Calculated properties

PBEsol+D3(BJ) predicts that a neutral oxygen-site vacancy (VO) (next to 2 Mg and 2 Sn) in Sn3MgO4 (space group No. 25) (32-atom supercell, referenced to the pure elements) (remark: doubtful: it includes the strain energy of another functional's geometry) has a formation enthalpy of 4.8 eV.
In experiments on Li (bcc, Im-3m), the vacancy formation energy is 0.48 eV. MACE-MPA-0 (machine-learned potential) predicts that the neutral vacancy (VLi) in body-centered cubic lithium (32-atom supercell, referenced to the pure elements) has a formation enthalpy of 0.5 eV.
MACE-MPA-0 (machine-learned potential) predicts that a neutral Si interstitial in SiO2 (space group C2) (24-atom cell, O-rich) has a formation enthalpy of 11.7 eV.
DFT-PBE gives a neutral silver-site vacancy (VAg) (next to 6 Ag and 3 Se) in Ag3KSe2 (space group No. 12) (36-atom supercell, referenced to the pure elements) a formation enthalpy of 0.6 eV.